DFT results

We ran HSE06 hybrid DFT on RuAsTe (No. 14) and found that its calculated minimum direct band gap is 1.91 eV, its calculated energy gap including spin-orbit interaction is 1.66 eV, its theoretical density is 8.63 g/cm3 and its energy above the convex hull of competing phases is -36 meV/atom. When it is measured, the density is 8.58 g/cm³ (arsenopyrite type, 298 K, X-ray density). When Sr2Pd3Ga5 (No. 72) is calculated with r2SCAN meta-GGA, the calculated electronic band gap is 0.0 eV.